Simulation summary

Compound	Space group	Method	Remark	Result
Fe4Ni2InGa	P-4m2	r2SCAN meta-GGA	-	cell volume 100.9 Å³; number of atoms in the cell 8; volume per atom 12.61 Å³
Ge2 Hf1 La2 Zr1	#12	MACE-MPA-0 (machine-learned potential)	-	unit cell volume 306.5 Å³; number of formula units Z 2; volume per atom 25.54 Å³
CsPdPuCl6	P312	r²SCAN+U	-	cell volume V 316.4 Å³; number of formula units Z 1; volume per atom 35.16 Å³
Mn5 Si1	#123	r2SCAN meta-GGA	doubtful: it relaxed to a cell whose proportions differ from the given one's by over 8%	unit cell volume 84.73 Å³; number of formula units Z 1
NaBeP	P4/nmm	LAK	-	unit cell volume 92.39 Å³; number of formula units Z 2
RbNbS3	Amm2	DFT (PBEsol)	-	unit cell volume (10 atoms) 234.6 Å³
In2 Pb2 S5	#12	r2SCAN meta-GGA	-	conventional cell volume (Z = 2) 458.3 Å³
Hf2SiGeO8	P2/m	DFT (PBEsol)	-	unit cell volume 126.2 Å³; number of atoms in the cell 12
PbHfO2S	P4/mmm	optB86b-vdW	-	volume of the unit cell 86.45 Å³; number of formula units Z 1; volume per atom 17.29 Å³
Cu2Ta4O11	Cc	r²SCAN+U	-	conventional cell volume 836.4 Å³; number of formula units Z 4
Ba4 O12 Ta2 W1	#166	r2SCAN meta-GGA	-	unit-cell volume (hexagonal axes) 821.9 Å³; number of formula units Z 3
InGa2N2Sb	Imm2	r²SCAN+rVV10	-	conventional cell volume 203.1 Å³; number of atoms in the cell 12; volume per atom 16.93 Å³
C1 Te1 Ti1 Zn1	#160	SevenNet-l3i5 (machine-learned potential)	-	conventional cell volume (hexagonal axes, Z = 3) 257.9 Å³; volume per atom 21.50 Å³
K1 Na1 Nb1 O6 Ta1	#47	MACE-MPA-0 (machine-learned potential)	-	volume of the conventional unit cell 129.8 Å³; number of formula units Z 1; volume per atom 12.98 Å³
Sr(SCN)2	C2/c	r²SCAN+rVV10	-	cell volume V (Z = 4) 520.8 Å³; volume per atom 18.60 Å³
Hf1 N2 Ti1	#123	DFT-LDA	-	cell volume 122.9 Å³; number of formula units Z 3
Al3 In2 P5	#119	DFT-LDA	-	unit-cell volume (20 atoms) 435.1 Å³
Ba2 H1 P1 Pd1	#11	DFT (PBEsol)	-	volume of the conventional unit cell (Z = 2) 248.2 Å³; volume per atom 24.82 Å³
Ni8N	P42/mnm	PET-OMat-S (machine-learned potential)	-	volume of the conventional unit cell (Z = 2) 187.1 Å³
Co9 Hf1 Ta2	#166	r2SCAN meta-GGA	-	conventional cell volume (hexagonal axes) 456.8 Å³; number of formula units Z 3
Ca1 O4 Sc2	#62	HSE06 hybrid DFT	-	unit-cell volume 328.4 Å³; number of atoms in the cell 28; volume per atom 11.73 Å³
NiAs-type AlAs	#194	HSE06 hybrid DFT	-	conventional cell volume (4 atoms) 72.01 Å³
Ga2NAs	R3m	mBEEF	-	cell volume V (hexagonal axes) 203.2 Å³; number of formula units Z 3
Cu2FeAlO4	P-3m1	rigid-ion Morse (force field)	-	cell volume 83.39 Å³; number of formula units Z 1
Co2 La7 Zn2	#65	r2SCAN meta-GGA	-	conventional cell volume 637.1 Å³; number of atoms in the cell 22
Ru3 Ta1	#139	r2SCAN meta-GGA	-	conventional cell volume 116.4 Å³; number of formula units Z 2; volume per atom 14.55 Å³
Ag2 O8 Pb1 Se2	#166	r2SCAN meta-GGA	-	unit cell volume (hexagonal axes) 541.4 Å³; number of formula units Z 3; volume per atom 13.88 Å³
Cd(CN)2	P-3m1	r2SCAN meta-GGA	-	volume of the unit cell (Z = 1) 89.85 Å³
Cr1 H1 P2	#166	r²SCAN+rVV10	-	unit cell volume (hexagonal axes) 314.2 Å³; number of formula units Z 6
Nb1 O4 V1	#65	MACE-MPA-0 (machine-learned potential)	-	cell volume V 139.7 Å³; number of formula units Z 2; volume per atom 11.64 Å³
Ba3 Sb4	#43	r²SCAN+rVV10	-	conventional cell volume 2219 Å³; number of formula units Z 8
Li3Pm2ErS6	C2/m	r2SCAN meta-GGA	-	conventional cell volume 509.0 Å³; number of formula units Z 2